First-principles data

- Ga₁₆In₈AsN₂₃ in Pm, monoclinic: a calculation of effective masses (r2SCAN on HSE06's structure, without spin-orbit coupling) electron mass in the lightest direction 0.13 mₑ, electron mass in the heaviest direction 0.14 mₑ, density-of-states mass of the electrons 0.13 mₑ, electrons' distance to the next band at their edge 2.30 eV, electrons' least distance to the next band, among the states near their edge 2.15 eV, distance from the electrons' edge to the other spin's 0.00 eV